{"formula": "Ge3Si", "sg": "P-4m2", "case": "+3% biaxial strain in the (001) plane", "xc": "GFN1-xTB (tight binding)", "energy relative to the unstrained cell [meV/atom]": 13.72, "mean in-plane stress, positive in tension [GPa]": 2.970}
{"formula": "AlGaP2", "sg": "R3m", "case": "-2.25% biaxial strain in the (11-20) plane", "xc": "LDA", "energy relative to the unstrained cell [meV/atom]": 12.12, "mean in-plane stress, positive in tension [GPa]": -4.321}
{"formula": "zinc selenide (ZnSe)", "case": "+1.5% biaxial strain in the (001) plane, other dimensions held", "xc": "Stillinger-Weber (force field)", "energy relative to the unstrained cell [meV/atom]": 4.521, "mean in-plane stress, positive in tension [GPa]": 2.107}
{"formula": "indium phosphide (InP)", "case": "-1% uniaxial strain along [111]", "xc": "PET-MAD-S 1.6 (machine-learned potential)", "energy relative to the unstrained cell [meV/atom]": 0.767, "uniaxial stress, positive in tension [GPa]": -0.984}
{"formula": "GeSi", "sg": "P-6m2", "case": "+2.4% biaxial strain in the (10-10) plane, other dimensions held", "xc": "CHGNet 0.3.0 (machine-learned potential)", "energy relative to the unstrained cell [meV/atom]": 8.804, "mean in-plane stress, positive in tension [GPa]": 2.554}
{"formula": "zinc-blende ZnO", "case": "+3% biaxial strain in the (111) plane", "xc": "PBE+D4+U", "energy relative to the unstrained cell [meV/atom]": 15.66, "mean in-plane stress, positive in tension [GPa]": 7.870}
{"formula": "Ge2Si", "sg": "Pmn2_1", "case": "-4.5% uniaxial strain along [001], other dimensions held", "xc": "MACE-MPA-0 (machine-learned potential)", "energy relative to the unstrained cell [meV/atom]": 16.80, "uniaxial stress, positive in tension [GPa]": -5.468}
{"formula": "δ-Al3Ni2", "case": "+3% uniaxial strain along [0001]", "xc": "SevenNet-0 (machine-learned potential)", "energy relative to the unstrained cell [meV/atom]": 6.293, "uniaxial stress, positive in tension [GPa]": 4.571}
{"formula": "WSSe", "case": "sheet, +3% biaxial strain in its plane", "xc": "MACE-MPA-0 (machine-learned potential)", "energy relative to the unstrained cell [meV/atom]": 22.73, "mean in-plane stress, positive in tension [N/m]": 3.772}
{"formula": "In2STe", "sg": "Fmmm", "case": "+1% biaxial strain in the (100) plane", "xc": "PBE", "energy relative to the unstrained cell [meV/atom]": 0.679, "mean in-plane stress, positive in tension [GPa]": 0.371}
{"formula": "AlB2-type tantalum diboride", "sg": "P6/mmm", "case": "-2% biaxial strain in the (11-20) plane", "xc": "PET-MAD-S 1.6 (machine-learned potential)", "energy relative to the unstrained cell [meV/atom]": 13.13, "mean in-plane stress, positive in tension [GPa]": -11.72}
{"formula": "lanthanum aluminum germanide (LaAlGe)", "sg": "I4_1md", "case": "+3.6% biaxial strain in the (001) plane, other dimensions held", "xc": "PET-OMAD-S (machine-learned potential)", "energy relative to the unstrained cell [meV/atom]": 25.74, "mean in-plane stress, positive in tension [GPa]": 4.631}
{"formula": "antifluorite Li2S", "sg": "Fm-3m", "case": "+3% shear strain between [110] and [001]", "xc": "PBE", "energy relative to the unstrained cell [meV/atom]": 1.455, "shear stress [GPa]": 1.003}
{"formula": "WC-type zirconium monotelluride", "case": "+2.4% uniaxial strain along [0001], other dimensions held", "xc": "PET-OMAD-S (machine-learned potential)", "energy relative to the unstrained cell [meV/atom]": 8.406, "uniaxial stress, positive in tension [GPa]": 4.689}
{"formula": "perovskite potassium tantalate", "case": "-2% biaxial strain in the (001) plane", "xc": "PW91", "energy relative to the unstrained cell [meV/atom]": 16.73, "mean in-plane stress, positive in tension [GPa]": -10.58}
{"formula": "tetragonal SRO", "sg": "I4/mcm", "case": "-3% biaxial strain in the (001) plane", "xc": "MACE-MPA-0 (machine-learned potential)", "energy relative to the unstrained cell [meV/atom]": 13.18, "mean in-plane stress, positive in tension [GPa]": -5.911}
{"formula": "AsB3N2", "sg": "I-4m2", "case": "+1.6% biaxial strain in the (001) plane", "xc": "GFN1-xTB (tight binding)", "energy relative to the unstrained cell [meV/atom]": 7.238, "mean in-plane stress, positive in tension [GPa]": 8.563}
{"formula": "MgO2Zn", "sg": "P-6m2", "case": "+2% biaxial strain in the (0001) plane", "xc": "rigid-ion Morse (force field)", "energy relative to the unstrained cell [meV/atom]": 7.043, "mean in-plane stress, positive in tension [GPa]": 4.839}
{"formula": "Al7Ni", "sg": "I4/mmm", "case": "+3.6% biaxial strain in the (001) plane", "xc": "PBEsol", "remark": "doubtful", "energy relative to the unstrained cell [meV/atom]": 25.49}
{"formula": "AsB2Sb", "sg": "R3m", "case": "+3% biaxial strain in the (11-20) plane", "xc": "PBEsol", "energy relative to the unstrained cell [meV/atom]": 24.82, "mean in-plane stress, positive in tension [GPa]": 8.015}
{"formula": "aluminum antimonide (AlSb)", "case": "+3% biaxial strain in the (110) plane, other dimensions held", "xc": "PBEsol", "energy relative to the unstrained cell [meV/atom]": 20.18, "mean in-plane stress, positive in tension [GPa]": 3.428}
{"formula": "alpha-titanium", "case": "-2.4% biaxial strain in the (0001) plane, other dimensions held", "xc": "GFN1-xTB (tight binding)", "energy relative to the unstrained cell [meV/atom]": 24.23, "mean in-plane stress, positive in tension [GPa]": -9.903}
{"formula": "AlBNAs", "sg": "R3m", "case": "+0.8% biaxial strain in the (10-10) plane", "xc": "PBEsol", "energy relative to the unstrained cell [meV/atom]": 1.718, "mean in-plane stress, positive in tension [GPa]": 2.828}
{"formula": "rutile germanium dioxide", "case": "-1.5% biaxial strain in the (001) plane", "xc": "PBE", "energy relative to the unstrained cell [meV/atom]": 4.977, "mean in-plane stress, positive in tension [GPa]": -5.100}
{"formula": "Ga4O8Sn", "sg": "C2/m", "case": "+4.5% biaxial strain in the (100) plane", "xc": "MACE-MPA-0 (machine-learned potential)", "energy relative to the unstrained cell [meV/atom]": 39.27, "mean in-plane stress, positive in tension [GPa]": 11.30}
{"formula": "CuMnSb", "sg": "I-4m2", "case": "+2% uniaxial strain along [001]", "xc": "PET-OMat-S (machine-learned potential)", "energy relative to the unstrained cell [meV/atom]": 1.064, "uniaxial stress, positive in tension [GPa]": 0.884}
{"formula": "rock-salt lanthanum monosulfide", "sg": "Fm-3m", "case": "-0.8% biaxial strain in the (001) plane", "xc": "PET-OMat-S (machine-learned potential)", "energy relative to the unstrained cell [meV/atom]": 2.034, "mean in-plane stress, positive in tension [GPa]": -1.645}
{"formula": "Ta", "sg": "Im-3m", "case": "+3% biaxial strain in the (001) plane", "xc": "PET-OMAD-S (machine-learned potential)", "energy relative to the unstrained cell [meV/atom]": 11.90, "mean in-plane stress, positive in tension [GPa]": 3.967}
{"formula": "monoclinic InSe", "sg": "C2/m", "case": "+2.25% uniaxial strain along [010], other dimensions held", "xc": "PBE+D3(BJ)", "energy relative to the unstrained cell [meV/atom]": 2.897, "uniaxial stress, positive in tension [GPa]": 1.585}
{"formula": "3C-SiC", "sg": "F-43m", "case": "-0.5% biaxial strain in the (001) plane", "xc": "GFN1-xTB (tight binding)", "energy relative to the unstrained cell [meV/atom]": 0.619, "mean in-plane stress, positive in tension [GPa]": -1.769}
{"formula": "delafossite silver indium oxide", "case": "+1% biaxial strain in the (0001) plane", "xc": "PET-MAD-S 1.6+D3(BJ) (machine-learned potential)", "energy relative to the unstrained cell [meV/atom]": 1.785, "mean in-plane stress, positive in tension [GPa]": 1.930}
{"formula": "rutile tin dioxide", "sg": "P4_2/mnm", "case": "+2% biaxial strain in the (001) plane", "xc": "MACE-MPA-0 (machine-learned potential)", "energy relative to the unstrained cell [meV/atom]": 7.899, "mean in-plane stress, positive in tension [GPa]": 4.910}